DFT results

At the r²SCAN level, triclinic Tl₂BiO(BO₃) in P1̄ shows a mass density of 7.70 g/cm3, a formation energy ΔE_cp relative to the most competing phases of 37 meV atom⁻¹ and an atomization energy per atom of 4.50 eV per atom. At the r²SCAN level, rhombohedral Zn₂CrAl₃O₈ in R3̄m shows a formation energy of -2.78 eV per atom. According to r²SCAN, orthorhombic Be₂GeN₂ in Cmc2₁ has a mean atomic volume of 10.6 Å^3/atom. According to r2SCAN+U, orthorhombic Bi₂Fe₄O₉ in Pbam has a shear modulus μ of 45 GPa and a Young's modulus of elasticity of 116 GPa. At the r2SCAN+rVV10 with HSE06 band edges level, a copper vacancy defect in tetragonal Cu₂BeSiTe₄ in I4̄2m (in the growth that favours it most) shows an E_form (E_F at midgap) of -0.03 eV. At the r²SCAN level, DyPtIn in P-62m shows a reflectivity for light of wavelength 450 nm of 50 %, a reflectivity for light of wavelength 550 nm of 50 %, a reflectivity for light of wavelength 633 nm of 49 % and a reflectivity for light of wavelength 650 nm of 48 %. According to r²SCAN, Tl2BaSn2Te4 in C2/m (-3% uniaxial strain along [010]) has a minimum optical phonon frequency ω_min at the Γ point (imaginary modes negative) of 21.19 cm^-1. At the r2SCAN+rVV10 level, monoclinic K₂Pd₂USe₄ in C2/m (at 300 K) (remark: metallic, and in good metals electrons carry most of the heat; the lattice part leaves out scattering by electrons, so may be too high) shows an intragrain lattice thermal conductivity along a for a grain size of 100 nm of 0.91 W/(m K), a lattice contribution to the thermal conductivity along b within one grain of size 100 nm of 1.3 W/(m K) and a grain-interior phonon thermal conductivity parallel to c at 100 nm grain size of 0.59 W/(m K). According to HSE06, I-42d ZnSnAs2(110) on P-4m2 AlInP2(112) [zincblende (110)], fit 3 (remark: not checked against measurements) has a VBM of ZnSnAs₂ relative to AlInP₂ of 0.73 eV and a CBM of ZnSnAs₂ relative to AlInP₂ of -0.80 eV. At the r2SCAN+rVV10 level, monoclinic Tc(SO₄)₂ in C2/c shows an average Tc Bader charge of 2.18 e, an average S Bader charge of 4.00 e and an average O Bader charge of -1.27 e. At the r2SCAN+rVV10 level, the W(110)/Nb₂O₅(111) (B-type pentoxide structure) interface shows an interfacial separation of 1.40 Å. According to r2SCAN+rVV10 with HSE06 band edges, ML WS₂ supported on TiS₂ (remark: this method failed a lab check: a barrier's change between two contacts, against spectra) has a barrier height Φ_Bn of 1.90 eV and a barrier height Φ_Bp of 0.166 eV. According to r2SCAN+rVV10, trigonal WMoS₄ in P3̄m1 (at 300 K) has a frequency at which the normalised accumulated lattice thermal conductivity for 100 nm crystallites reaches 50% of 117 cm^-1 and a frequency at which the normalised accumulated lattice thermal conductivity for 100 nm crystallites reaches 90% of 173 cm^-1. According to r2SCAN+rVV10 shifted to the HSE06 gap, monoclinic C₃H₉ClOPdS in P2₁/c has a principal index of refraction at λ = 589 nm with vibration direction 15° from c of 1.78, a n (E ∥ b, λ = 589 nm) of 1.87 and a refractive index at 589 nm in a direction 12° from the a axis of 1.96. At the r²SCAN level, hexagonal La₁₀In₃Sb₃ in P6̄2m shows an electron occupation of the 5p subshell per indium atom of 2.3, a centroid of the occupied In 5p PDOS (E_F = 0) of -0.89 eV, an electron occupation of the 5s subshell per antimony atom of 1.5, a centroid of the occupied Sb 5s PDOS (E_F = 0) of -9.21 eV, an electron occupation of the 5p subshell per antimony atom of 3.6 and a centroid of the occupied Sb 5p PDOS (E_F = 0) of -2.55 eV. According to r2SCAN, at 300 K with vibrations, monoclinic La₂Cu₂Al in C2/c has a mean atomic volume at T = 300 K (r²SCAN, lattice vibrations included) of 22.83 Å^3/atom.